Calculated properties

r2SCAN gives LiTlNpF6 (space group P-31c) a convex hull distance ΔE$_{hull}$ of 82 meV/atom, a cohesive energy of 4.79 eV atom⁻¹, a theoretical density of 5.68 g/cm³ and a formation enthalpy with spin-orbit coupling of -3.289 eV atom⁻¹.

r²SCAN+SOC predicts that Na2NiCl5 (space group I4mm) has a net magnetic moment μ of 0.12 μB/atom.

r2SCAN predicts that lacunar spinel AlV$_4$S$_8$ (space group #216) (remark: has imaginary modes) has a largest imaginary phonon frequency of -49 cm-1 and a highest phonon frequency ω$_{max}$ of 465 cm-1.

r2SCAN gives intermetallic BaIrPdGa$_2$ (space group #129) a width of the hyperbolic region of 0.00 eV and an avg. Im ε$_{inter}$ for λ from 800 to 2500 nm of 33.

r2SCAN predicts that In3GaP4 (space group P-43m) has an orientationally averaged static dielectric constant ε(0) of 12.6, an average polar phonon energy of 43 meV and an average phonon energy of 27 meV.

r²SCAN+rVV10 predicts that Sc$_3$Se$_3$S (space group #38) has an average volume per atom of 21.6 Å³/atom.

r²SCAN+rVV10 predicts that LiCdInBr$_4$ (lithium cadmium indium bromide) (space group #11) has an average Bader volume of Li of 3.7 Å³, an average Bader volume of Cd of 19.1 Å³, an average Bader volume of In of 31.0 Å³ and an average Bader volume of Br of 37.1 Å³.

r²SCAN+rVV10 with HSE06 band edges gives the $\mathrm{O_{Sb}}$ defect in Ba$_5$Sb$_4$ (barium antimonide) (space group #64) (position 8d, fractional coordinates 0.2, 0, 0, growth limit with the lowest E$_{form}$ for this defect) a formation energy for E$_F$ in the middle of the band gap of 1.82 eV.